{"compound": "palladium nickel silicide PdNiSi₂", "space_group": "Pmn2₁, no. 31", "method": "r²SCAN", "unit cell volume (8 atoms) [Å³]": 107.5}
{"compound": "CuAgSn", "space_group": "P4/nmm", "method": "r²SCAN", "unit cell volume (6 atoms) [Å³]": 117.6}
{"compound": "BiSeBr", "space_group": "P6₃mc, no. 186", "method": "r2SCAN+D3(BJ)", "volume of the conventional unit cell (6 atoms) [Å³]": 190.2, "volume per atom [Å³]": 31.69}
{"compound": "cesium actinium osmium phosphide CsAcOs₄P₄", "space_group": "P4/mmm, no. 123", "method": "GGA-PBE", "conventional cell volume [Å³]": 213.4, "number of atoms in the cell": 10, "volume per atom [Å³]": 21.34}
{"compound": "intermetallic HfRuCoZn", "space_group": "F4̄3m, no. 216", "method": "OFR2", "unit cell volume (16 atoms) [Å³]": 224.1, "volume per atom [Å³]": 14.01}
{"compound": "Ru₃ZnSiGe", "space_group": "I4/mmm, no. 139", "method": "GGA-PBEsol", "cell volume V [Å³]": 312.2, "number of formula units Z": 4, "volume per atom [Å³]": 13.01}
{"compound": "CoTeCl", "space_group": "C2/m", "method": "r2SCAN+rVV10", "conventional cell volume (Z = 4) [Å³]": 257.5}
{"compound": "HoZrSb", "space_group": "I4/mmm", "method": "r²SCAN", "volume of the conventional unit cell (12 atoms) [Å³]": 300.4, "volume per atom [Å³]": 25.03}
{"compound": "yttrium iron carbide YFe₂C₂", "space_group": "Fddd, no. 70", "method": "r²SCAN", "conventional cell volume [Å³]": 442.0, "number of atoms in the cell": 40, "volume per atom [Å³]": 11.05}
{"compound": "lithium calcium antimonide LiCaSb", "space_group": "P6₃/mmc, no. 194", "method": "r²SCAN", "volume of the conventional unit cell (6 atoms) [Å³]": 148.5}
{"compound": "intermetallic WMg₆", "space_group": "Fm3̄m, no. 225", "method": "EAM (force field)", "unit cell volume (Z = 4) [Å³]": 668.2, "volume per atom [Å³]": 23.86}
{"compound": "sodium nickel fluoride Na₃Ni₂F₇", "space_group": "I4/mmm, no. 139", "method": "PBE+U", "unit-cell volume (Z = 2) [Å³]": 311.3}
{"compound": "nickel zinc mercury germanide Ni₈Zn₃Hg₃Ge₂", "space_group": "Amm2, no. 38", "method": "GGA-PBEsol", "volume of the conventional unit cell [Å³]": 419.8, "number of formula units Z": 2}
{"compound": "strontium rhodium oxide SrRhO₄", "space_group": "C2/c, no. 15", "method": "GGA-PBEsol", "remark": "doubtful", "volume of the conventional unit cell (24 atoms) [Å³]": 345.6}
{"compound": "calcium zinc aluminum silicide CaZn₂AlSi", "space_group": "I4mm, no. 107", "method": "r²SCAN", "unit cell volume (Z = 2) [Å³]": 185.3}
{"compound": "Cd₃ZnTeS₃", "space_group": "Pmm2, no. 25", "method": "MACE-MPA-0 (machine-learned potential)", "unit cell volume [Å³]": 215.9, "number of formula units Z": 1}
{"compound": "calcium cadmium arsenide CaCd₂As₂", "space_group": "I4/mmm, no. 139", "method": "r²SCAN", "unit cell volume [Å³]": 240.3, "number of formula units Z": 2}
{"compound": "intermetallic Fe₉AlGa₂", "space_group": "P3̄m1, no. 164", "method": "SevenNet-l3i5 (machine-learned potential)", "unit cell volume [Å³]": 146.2, "number of formula units Z": 1}
{"compound": "intermetallic CaNi₂Ga", "space_group": "P6₃/mmc, no. 194", "method": "r2SCAN+rVV10", "cell volume (8 atoms) [Å³]": 140.2}
{"compound": "K2NaInP2", "space_group": "Ibam", "method": "vdW-DF3-opt2", "unit cell volume [Å³]": 643.4, "number of formula units Z": 4}
{"compound": "titanium molybdenum tungsten selenide Ti₃MoW₂Se₁₂", "space_group": "P6̄2m, no. 189", "method": "PBE+D3(BJ)", "cell volume (Z = 1) [Å³]": 366.9}
{"compound": "Ta3Nb5AlGaGe2", "space_group": "P1", "method": "AM05", "unit cell volume [Å³]": 200.5, "number of formula units Z": 1}
{"compound": "neodymium gallium telluride NdGaTe₂", "space_group": "P2₁/m, no. 11", "method": "r²SCAN", "volume of the conventional unit cell [Å³]": 230.0, "number of atoms in the cell": 8, "volume per atom [Å³]": 28.75}
{"compound": "In₂Ga₃P₂As₃", "space_group": "Imm2, no. 44", "method": "r²SCAN", "cell volume [Å³]": 477.7, "number of atoms in the cell": 20, "volume per atom [Å³]": 23.89}
{"compound": "Tl₄SSe", "space_group": "P1̄, no. 2", "method": "HSE", "remark": "doubtful: it relaxed to a cell whose proportions differ from the given one's by over 8%", "cell volume V (6 atoms) [Å³]": 205.4}
{"compound": "lanthanum scandium aluminum sulfide La₂ScAlS₆", "space_group": "P4/mmm, no. 123", "method": "SevenNet-l3i5+D3(BJ) (machine-learned potential)", "cell volume V (10 atoms) [Å³]": 212.3}
{"compound": "intermetallic TiAu₄Zn₃", "space_group": "P4/mmm, no. 123", "method": "GGA-PBEsol", "volume of the unit cell (Z = 1) [Å³]": 125.4}
{"compound": "tin selenide Sn₂Se₃", "space_group": "P3̄m1, no. 164", "method": "r²SCAN", "volume of the unit cell (Z = 1) [Å³]": 134.7, "volume per atom [Å³]": 26.94}
{"compound": "In3GaP2As2", "space_group": "P3m1", "method": "GGA-PBEsol", "unit cell volume [Å³]": 203.4, "number of formula units Z": 1}
{"compound": "ErY3Ti4Si2O18", "space_group": "P21", "method": "r²SCAN", "cell volume V (56 atoms) [Å³]": 661.4}
{"compound": "copper vanadium oxide CuV₂O₆", "space_group": "P1̄, no. 2", "method": "r²SCAN", "unit cell volume [Å³]": 110.4, "number of atoms in the cell": 9}
{"compound": "Zn3O", "space_group": "P-6m2", "method": "r²SCAN", "unit-cell volume (Z = 1) [Å³]": 49.84}